Computed values

compound & space group & system & functional & remark & result \\
\hline
BaMgF4 & Cmc21 & - & DFT-r2SCAN & - & net magnetic moment 0.00 μB per atom \\
Ba2Sc2O5 & Pbam, #55 & - & full matrix elements in PBEsol, on HSE06's bands & - & electron mobility from full matrix elements 16 cm²/(V s) \\
Ag(AsF6)F & Imma, #74 & - & DFT-r2SCAN & - & shear modulus 5.9 GPa; Young's modulus 15.1 GPa; Poisson ratio 0.29; density 3.80 g/cm³; hydrostatic bulk modulus 7.6 GPa; universal anisotropy index 6.9 \\
MnZnSn4 & I4/mcm & - & DFT-r2SCAN & - & calculated band gap with spin-orbit coupling 0.00 eV \\
CsGdZnSe3 & Cmcm, #63 & - & r2SCAN+rVV10 & - & calculated least direct gap slope with log volume -0.03 eV; log moment slope with log volume 0.01; hydrostatic bulk modulus 27.0 GPa \\
1T-SnSe2 & - & temperature: 300, bands: hse06, carriers: electrons, doping: 19 & strained cells' levels (r2SCAN, without spin-orbit coupling) & - & electrons' deformation potential 2.0 eV \\
CaSn2O3 & Pnma, #62 & at 600 K & r2SCAN+rVV10 & - & frequency below which heat is carried (50%) 38 cm-1; frequency below which heat is carried (90%) 151 cm-1 \\
SrIrFeB2 & I-4m2, #119 & - & DFT-HSE06 & doubtful & formation energy -0.24 eV per atom \\
RbEuAsS3 & P21/c & - & r2SCAN+rVV10 & - & field gradient Vzz (Rb) 2.74 ×10²¹ V/m²; field gradient's asymmetry (Rb) 0.49; quadrupole coupling size (Rb) 8.84 MHz; highest NQR line (Rb) 4.59 MHz; field gradient Vzz (Eu) 8.60 ×10²¹ V/m²; field gradient's asymmetry (Eu) 0.70 \\
TeSe2 & R-3m, #166 & F-for-Se substitution (F_Se) & DFT-HSE06 & - & transition level above valence band (+1/0) 0.41 eV; transition level below conduction band (+1/0) 0.00 eV \\
Co3P2 & P-4m2, #115 & - & DFT-r2SCAN & - & field gradient Vzz (P) 4.07 ×10²¹ V/m²; field gradient's asymmetry (P) 0.27 \\
Sr3Ge2Sb4 & P21/c, #14 & - & r2SCAN+rVV10 & - & density 5.04 g/cm³; energy above competing phases 29 meV/atom; cohesive energy 3.56 eV/atom \\
RbBe2InCl6 & C2/c, #15 & - & r2SCAN+rVV10 & - & formation energy -1.65 eV per atom \\
NiZrSnO6 & Pna21, #33 & - & r2SCAN+U+rVV10 & - & formation energy -2.06 eV per atom \\
La5Ge2Sb2 & Cmce, #64 & - & r2SCAN+rVV10 & - & resistivity times mean free path along worst axis 48.1 ×10⁻¹⁶ Ω m²; spin polarisation of current 41 % \\
C22H15NOS & P-1, #2 & - & r2SCAN+rVV10 & - & electron density of states mass 5.5 m_e; effective density of conduction states at 300 K 3.2e+20 per cm³; distance to the next conduction band 0.02 eV; hole mass 16 m_e; hole density of states mass 11 m_e; effective density of valence states at 300 K 9e+20 per cm³ \\
orthorhombic SrSnO3 & Pnma, #62 & holes & r2SCAN+SOC & - & highest power factor over relaxation time (300 K) 18 ×10¹⁰ W/(m K² s); highest power factor over relaxation time (600 K) 36 ×10¹⁰ W/(m K² s); highest power factor over relaxation time (900 K) 41 ×10¹⁰ W/(m K² s) \\
amorphous Ge37Sb31Se32 & - & - & r2SCAN with HSE06's shift & a learned potential made the glass & refractive index at 1550 nm 4.624 \\
Hf2ZrNi & P4/mmm, #123 & - & DFT-r2SCAN & - & states at Fermi level with spin-orbit coupling 0.91 per eV per atom; cohesive energy with spin-orbit coupling 5.74 eV/atom \\
SrAu4ZnIn(100) & I-4m2, #119 & 10.6 Å film & DFT-HSE06 & - & calculated band gap 0.00 eV \\
RbDyO2(0001) on a TiO2(100) [P42/mnm] substrate & - & - & r2SCAN+rVV10 & - & work of separation 0.48 J/m²; shortest distance across 2.98 Å; interface dipole -3.88 eV \\
MgCdHg2Te4 & I-42m, #121 & - & PET-OMAD-S (machine-learned potential) & - & lowest optical phonon at the zone centre (negative if imaginary) 12.74 cm⁻¹; mean lattice thermal conductivity at 300 K 0.741 W/(m K); lattice thermal conductivity across the c axis at 300 K 0.788 W/(m K); lattice thermal conductivity along the c axis at 300 K 0.648 W/(m K); mean lattice thermal conductivity at 300 K with a single isotope of each element 0.744 W/(m K) \\
AgAlTe2(101) on a GeSb2Te4(0001) substrate & - & - & r2SCAN+rVV10 & - & work of separation 0.22 J/m²; shortest distance across 2.91 Å; interface dipole 0.26 eV \\
NbPtGa & F-43m, #216 & - & DFT-r2SCAN & signs depend on the cell's orientation & ions' part of the Pockels coefficient (r41) -0.60 pm/V \\